Calculated properties

Y2InN3 (space group P-3m1), at 10 GPa; PBE+D3(BJ)-ATM; static dielectric constant ε0 35.6
HT-CoLiO2; PBEsol (remark: doubtful); static dielectric constant ε0 16.2
CsF6HfNa (space group F-43m, no. 216); r²SCAN+rVV10; static dielectric constant ε0 5.0
Tl3InCl4 (space group Pmmn); r²SCAN+rVV10; static dielectric constant ε0 30.8
F4INa (space group I4/mcm, no. 140); r2SCAN; static dielectric constant ε0 9.4
AsBrNaY (space group R3m, no. 160), +2% (0001) biaxial strain; LDA; static dielectric constant ε0 15.0
alpha-GaLiO2; PBEsol; static dielectric constant ε0 15.9; vs experiment: GaLiO2 (Pna21): static permittivity = 8.5 (for longitudinal-wave transducer element)
BeZnSe2 (space group P3m1), +1.5% shear strain between [0001] and [11-20]; PBE; static dielectric constant ε0 9.1
rock salt BrNa (space group Fm-3m, no. 225); PBEsol; static dielectric constant ε0 6.5; vs experiment: static permittivity = 5.99 (at 2 MHz)
MgO, -1.2% (001) biaxial strain; PBE; static dielectric constant ε0 10.4; vs experiment: unstrained MgO (Fm-3m): static permittivity = 9.64 (295 K, from oscillator fit to reflectance, infrared reflectance)
LiRhO2 (space group R-3m), on the lattice of LiCoO2; PBEsol; static dielectric constant ε0 13.7
Br3Cl3Ge2Pb (space group P1, no. 1); r²SCAN+rVV10; static dielectric constant ε0 22.2
LaNaO2 (space group R-3m, no. 166); r²SCAN+rVV10; static dielectric constant ε0 18.9
Al2C2O2ScY (space group R-3m, no. 166); r2SCAN; static dielectric constant ε0 24.5
AsO6PbSb (space group P312, no. 149); PBE; static dielectric constant ε0 18.7
Cs2F6Sn (space group Fm-3m, no. 225); PBEsol; static dielectric constant ε0 7.2
S2TeTl6 (space group P31m, no. 157); r²SCAN+rVV10; static dielectric constant ε0 28.7
Lu2O7Si2 (space group C2/m, no. 12), +2.4% [100] uniaxial strain; PBEsol; static dielectric constant ε0 9.1
Bi2SSeTe (space group R3m, no. 160); r²SCAN+rVV10; static dielectric constant ε0 63.4
NbO4Sb (space group Cc, no. 9); r2SCAN; static dielectric constant ε0 47.0
NaLi2Y3S6 (space group C2/m); PBEsol; static dielectric constant ε0 17.7
Cs2Ni3Se4 (space group Fmmm, no. 69); r²SCAN+rVV10; static dielectric constant ε0 9.1
α-ClCs, -1.5% (111) biaxial strain; PBEsol; static dielectric constant ε0 8.0; vs experiment: unstrained ClCs (Pm-3m): static permittivity = 7.2 (table mostly at 300 K)
CuGeLa3S7 (space group P6_3, no. 173); r2SCAN; static dielectric constant ε0 15.2
CaMgN4Zr2 (space group R-3m, no. 166); PBEsol; static dielectric constant ε0 57.7
AcAlO4Sr (space group I4mm, no. 107); r2SCAN; static dielectric constant ε0 18.1
HINaRb (space group P4mm, no. 99); PBE; static dielectric constant ε0 8.3
wurtzite CdSe; r²SCAN+rVV10; static dielectric constant ε0 9.6; vs experiment: static permittivity = 10 (labelled high frequency)
ordered W0.5Mo0.5O3 (space group P2_1, no. 4); r²SCAN+rVV10; static dielectric constant ε0 32.6
AlInN3Sc (space group P3m1, no. 156); PBEsol; static dielectric constant ε0 33.8
BrCsF6 (space group R-3, no. 148), -2.25% [0001] uniaxial strain; PBEsol; static dielectric constant ε0 6.5
Cs2Pd3Se4 (space group Fmmm, no. 69); r²SCAN+rVV10; static dielectric constant ε0 9.3; vs experiment: Cs2Pd3Se4 (monoclinic, Cs2Pd3S4 type, C2/m): static permittivity = 8 (approximate value)